CuMn3Hf4 (Pmmm) by r2SCAN meta-GGA -> n(Hf 5d) per atom summed over filled states 3.2, hafnium 5d band centre (filled states only, Fermi level at zero) -2.10 eV, n(Mn 3d) per atom summed over filled states 5.7, manganese 3d band centre (filled states only, Fermi level at zero) -2.32 eV, n(Cu 3d) per atom summed over filled states 9.6, copper 3d band centre (filled states only, Fermi level at zero) -3.48 eV